First-principles data

rhombohedral LaSr2N2 in R-3m was studied in r²SCAN+rVV10, where its distance to the convex hull equals 12 meV/atom, its cohesive energy E_c equals 4.60 eV atom⁻¹, its DOS at E_F equals 0.17 per eV per atom, its unrenormalised electronic heat capacity coefficient equals 2.00 mJ/(mol K²) and its ρ equals 4.59 g/cm3.
Within r²SCAN, cubic Rh5PtSe8 in F-43m is found to have a distance to the convex hull of 47 meV/atom, a cohesive energy E_c of 4.24 eV atom⁻¹, a DOS at E_F of 0.64 per eV per atom, an unrenormalised electronic heat capacity coefficient of 21.3 mJ/(mol K²), a ρ of 8.06 g/cm3 and a formation energy with SOC of -0.437 eV atom⁻¹.
orthorhombic IrNi3 in Cmmm was studied in r²SCAN, where its distance to the convex hull equals 25 meV/atom, its cohesive energy E_c equals 5.26 eV atom⁻¹, its DOS at E_F equals 1.00 per eV per atom, its unrenormalised electronic heat capacity coefficient equals 9.44 mJ/(mol K²), its ρ equals 13.07 g/cm3 and its formation energy with SOC equals 0.006 eV atom⁻¹.
orthorhombic In4Rh2Zr5 in Pbam was studied in r²SCAN, where its distance to the convex hull equals 0.0 meV/atom, its cohesive energy E_c equals 5.09 eV atom⁻¹, its DOS at E_F equals 0.27 per eV per atom, its unrenormalised electronic heat capacity coefficient equals 7.0 mJ/(mol K²) and its ρ equals 8.23 g/cm3.
Within r²SCAN, Rh2GeBi in Pmc21 is found to have a distance to the convex hull of 81 meV/atom, a cohesive energy E_c of 4.59 eV atom⁻¹, a DOS at E_F of 0.18 per eV per atom, an unrenormalised electronic heat capacity coefficient of 1.68 mJ/(mol K²), a ρ of 11.14 g/cm3 and a formation energy with SOC of -0.283 eV atom⁻¹.
monoclinic Mg7Sr3Ge4 in C2/m was studied in r²SCAN, where its distance to the convex hull equals 43 meV/atom, its cohesive energy E_c equals 2.79 eV atom⁻¹, its DOS at E_F equals 0.28 per eV per atom, its unrenormalised electronic heat capacity coefficient equals 9.2 mJ/(mol K²) and its ρ equals 3.55 g/cm3.
Within r²SCAN, rhombohedral Fe7Mn6 in R-3m is found to have a distance to the convex hull of 35 meV/atom, a cohesive energy E_c of 3.97 eV atom⁻¹, a DOS at E_F of 0.52 per eV per atom, an unrenormalised electronic heat capacity coefficient of 15.9 mJ/(mol K²) and a ρ of 7.17 g/cm3.
trigonal ordered Sr0.5Ca0.5ZnGa in P-3m1 was studied in r²SCAN, where its distance to the convex hull equals 0.0 meV/atom, its cohesive energy E_c equals 2.54 eV atom⁻¹, its DOS at E_F equals 0.29 per eV per atom, its unrenormalised electronic heat capacity coefficient equals 2.07 mJ/(mol K²) and its ρ equals 4.87 g/cm3.
Sr2Pd3CuGa4 in P-4m2 was studied in r²SCAN, where its distance to the convex hull equals 32 meV/atom, its cohesive energy E_c equals 3.75 eV atom⁻¹, its DOS at E_F equals 0.47 per eV per atom, its unrenormalised electronic heat capacity coefficient equals 11.1 mJ/(mol K²) and its ρ equals 7.04 g/cm3.
rhombohedral Cu4SrP2 in R-3m was studied in r²SCAN, where its distance to the convex hull equals 12 meV/atom, its cohesive energy E_c equals 3.91 eV atom⁻¹, its DOS at E_F equals 0.23 per eV per atom, its unrenormalised electronic heat capacity coefficient equals 3.78 mJ/(mol K²) and its ρ equals 6.13 g/cm3.
orthorhombic In3IrMgLa in Pmma was studied in r²SCAN, where its distance to the convex hull equals 0.0 meV/atom, its cohesive energy E_c equals 3.93 eV atom⁻¹, its DOS at E_F equals 0.41 per eV per atom, its unrenormalised electronic heat capacity coefficient equals 5.88 mJ/(mol K²), its ρ equals 8.44 g/cm3 and its formation energy with SOC equals -0.605 eV atom⁻¹.
Within r²SCAN, monoclinic Ir7Ni3 in C2/m is found to have a distance to the convex hull of 70 meV/atom, a cohesive energy E_c of 6.33 eV atom⁻¹, a DOS at E_F of 0.95 per eV per atom, an unrenormalised electronic heat capacity coefficient of 22.5 mJ/(mol K²), a ρ of 18.96 g/cm3 and a formation energy with SOC of 0.043 eV atom⁻¹.
Within r²SCAN, hexagonal Zn4AgY in P6/mmm is found to have a distance to the convex hull of 46 meV/atom, a cohesive energy E_c of 2.42 eV atom⁻¹, a DOS at E_F of 0.42 per eV per atom, an unrenormalised electronic heat capacity coefficient of 5.94 mJ/(mol K²) and a ρ of 7.23 g/cm3.
Within r²SCAN, Zr2TiCu in P4/mmm is found to have a distance to the convex hull of 39 meV/atom, a cohesive energy E_c of 5.05 eV atom⁻¹, a DOS at E_F of 0.66 per eV per atom, an unrenormalised electronic heat capacity coefficient of 6.24 mJ/(mol K²) and a ρ of 6.51 g/cm3.
CaPd8Ga4 in I4/mmm was studied in r²SCAN, where its distance to the convex hull equals 64 meV/atom, its cohesive energy E_c equals 4.20 eV atom⁻¹, its DOS at E_F equals 0.31 per eV per atom, its unrenormalised electronic heat capacity coefficient equals 9.5 mJ/(mol K²) and its ρ equals 9.48 g/cm3.
Within r²SCAN, hexagonal AuZrMg in P-62m is found to have a distance to the convex hull of 34 meV/atom, a cohesive energy E_c of 4.08 eV atom⁻¹, a DOS at E_F of 0.87 per eV per atom, an unrenormalised electronic heat capacity coefficient of 6.15 mJ/(mol K²), a ρ of 8.72 g/cm3 and a formation energy with SOC of -0.518 eV atom⁻¹.